Computed values

Calculations on MgAgIn (I4mm) with r²SCAN yield a perceptual lightness L* of 88, an a* of 0.00, a b* of -5 and a chroma C* of 5.

With r²SCAN, we obtain for HfTi5C3 (C2/m, #12) a perceptual lightness L* of 71, an a* of -2, a b* of -1 and a chroma C* of 2.

With r²SCAN, we obtain for Sc2RhSn6 (Cmmm, #65) a perceptual lightness L* of 80, an a* of 2, a b* of 0.00 and a chroma C* of 2.

With r²SCAN, we obtain for Ti3Ga7 (C2/m, #12) a perceptual lightness L* of 78, an a* of 1, a b* of 3 and a chroma C* of 3.

With r²SCAN, we obtain for Rh6Zn5As (Immm, #71) a perceptual lightness L* of 78, an a* of -2, a b* of 1 and a chroma C* of 2.

Calculations on SrAu4Te (F-43m, #216) with r²SCAN yield a perceptual lightness L* of 78, an a* of 3, a b* of 4 and a chroma C* of 5.

Calculations on HfFe4Rh (F-43m, #216) with r²SCAN yield a perceptual lightness L* of 83, an a* of 0.00, a b* of 7 and a chroma C* of 7.

Calculations on Ba3Ga2Al4 (C2/m, #12) with r²SCAN yield a perceptual lightness L* of 74, an a* of -1, a b* of -1 and a chroma C* of 1.